formula & symmetry & theory & result \\
\hline
Ga$_{2}$O$_{9}$P$_{2}$Rb$_{2}$ & P-1 & r2SCAN & average Bader volume of Rb 27.4 Å3; average Bader volume of Ga 8.6 Å3; average Bader volume of P 2.8 Å3; average Bader volume of O 17.4 Å3 \\
CuIn$_{5}$Y & P4/mmm & PBEsol & N(E) within ~0.2 eV of E$_{F}$ 0.422 states/eV per atom; isotropic shear modulus μ (Hill approximation) 21.44 GPa; Hill Young's modulus E$_{H}$ 57.99 GPa; C$_{11}$ 98.84 GPa; C$_{12}$ 34.95 GPa; C$_{13}$ 58.69 GPa \\